Simulation summary

| compound | space group | functional | total magnetic moment per formula unit [μB] |
|---|---|---|---|
| K₂ZnSn intermetallic | #194 | r²SCAN+rVV10 | 0.00 |